rock-salt SrTe (space group Fm-3m)
functional: DFT-PBE
cell volume V (8 atoms): 304.1 Å³

Cl₆Cs₂FeTl (space group Fm3̄m)
functional: r2SCAN+rVV10
cell volume V (40 atoms): 1224 Å³
volume per atom: 30.61 Å³

KLaNbO₆Ti (space group F4̄3m)
functional: PET-OMAD-S (machine-learned potential)
cell volume V: 495.6 Å³
number of formula units Z: 4
volume per atom: 12.39 Å³

Al₂BaO₆Zr (space group Imm2)
functional: rigid-ion Morse (force field)
cell volume V: 220.7 Å³
number of formula units Z: 2

AlBGaP₃ (space group P1)
functional: PET-OMat-S (machine-learned potential)
cell volume V (Z = 1): 104.7 Å³

VZn₂ (space group Fd3̄m)
functional: DFT-PBE
cell volume V (Z = 8): 331.7 Å³
volume per atom: 13.82 Å³

Ag₂HgS₂SnTe₂ (space group C2)
functional: DFT-PBEsol
cell volume V (16 atoms): 447.1 Å³

LiNbRuSi (space group F4̄3m)
functional: r2SCANh
cell volume V: 215.9 Å³
number of atoms in the cell: 16
volume per atom: 13.50 Å³

H₃LiOS (space group C2/m)
functional: PBEsol+D3
cell volume V (24 atoms): 252.2 Å³
volume per atom: 10.51 Å³

Au₃RbS₂ (space group C2/m)
functional: PET-MAD-S 1.6 (machine-learned potential)
cell volume V: 682.2 Å³
number of formula units Z: 4
volume per atom: 28.42 Å³

GeRuSc (space group P6̄2m)
functional: DFT-r2SCAN
cell volume V: 145.0 Å³
number of atoms in the cell: 9
volume per atom: 16.11 Å³

Ir₃Pt (space group R3̄m)
functional: DFT-PBEsol
cell volume V (hexagonal axes): 171.7 Å³
number of formula units Z: 3

MoRu₂ (space group C2/m)
functional: PET-OMat-S (machine-learned potential)
cell volume V: 173.2 Å³
number of formula units Z: 4

C₂HfNb (space group R3̄m)
functional: DFT-PBE
cell volume V (hexagonal axes): 143.1 Å³
number of atoms in the cell: 12

Cd₃Te₄Zn (space group I4̄2m)
functional: PET-OMat-S (machine-learned potential)
cell volume V: 552.6 Å³
number of formula units Z: 2
volume per atom: 34.54 Å³

wurtzite indium phosphide
functional: DFT-PBEsol
cell volume V: 101.6 Å³
number of formula units Z: 2

Fe4Si3Ge3 (space group C222)
functional: DFT-r2SCAN
cell volume V: 501.5 Å³
number of atoms in the cell: 40
volume per atom: 12.54 Å³

Cs₂LiPS₄ (space group Fddd)
functional: r2SCAN+rVV10
cell volume V: 1870 Å³
number of atoms in the cell: 64

ThCr2Si2-type As₂LaPd₂
functional: SevenNet-l3i5 (machine-learned potential)
cell volume V: 199.6 Å³
number of formula units Z: 2

cesium silver bismuth bromide double perovskite
functional: TPSS
cell volume V: 1505 Å³
number of formula units Z: 4
volume per atom: 37.63 Å³

Ca3UO6 (space group P21/c)
functional: DFT-HSE06
cell volume V (20 atoms): 282.0 Å³
volume per atom: 14.10 Å³

Ag₂PdY₃ (space group P4/mmm)
functional: MACE-MPA-0 (machine-learned potential)
cell volume V (Z = 1): 141.2 Å³
volume per atom: 23.53 Å³

Ac₄IIr₂ (space group R3̄m)
functional: r2SCAN+D4
cell volume V (hexagonal axes): 758.7 Å³
number of formula units Z: 3

BrCl₃Li₂Na₂ (space group P4/mmm)
functional: DFT-r2SCAN
cell volume V: 165.4 Å³
number of atoms in the cell: 8

As₂Mg₂Sr (space group P3̄m1)
functional: DFT (LDA)
cell volume V (Z = 1): 119.3 Å³

α-PbO2-type tin dioxide
functional: DFT-r2SCAN
cell volume V: 143.1 Å³
number of formula units Z: 4

Al₂MnNi (space group P4/mmm)
functional: DFT-PBE
cell volume V: 50.37 Å³
number of atoms in the cell: 4
volume per atom: 12.59 Å³

CdInPSe (space group R3m)
functional: DFT-r2SCAN
cell volume V (hexagonal axes): 326.0 Å³
number of atoms in the cell: 12
volume per atom: 27.17 Å³

FeLa₂S₄ (space group P2/c)
functional: r2SCAN+rVV10
cell volume V: 677.0 Å³
number of formula units Z: 4

O₈Rb (space group C2/m)
functional: r2SCAN+rVV10
cell volume V: 270.9 Å³
number of formula units Z: 2
volume per atom: 15.05 Å³

elpasolite cesium silver antimony chloride
functional: DFT-PBE
cell volume V: 1275 Å³
number of atoms in the cell: 40

AuGaLiMn (space group F4̄3m)
functional: DFT-r2SCAN
cell volume V: 240.6 Å³
number of formula units Z: 4
volume per atom: 15.04 Å³